DFT results

Compound, Symmetry, System, Method, Frequency of the lowest Γ-point optical mode (negative values denote imaginary frequencies) [cm⁻¹]
tetragonal Zr2As, "I4/mmm, no. 139", "+2% strain along [001], no Poisson relaxation", HSE06, 97.88
monoclinic CsNaCdO2, "C2/m, no. 12", -, HSE06, 27.05
orthorhombic Cs2PtCl2Br2, "Pmm2, no. 25", -, rev-vdW-DF2, 52.24
tetragonal K2Na2SeTe, "P4mm, no. 99", -, PET-OMat-S (machine-learned potential), 64.39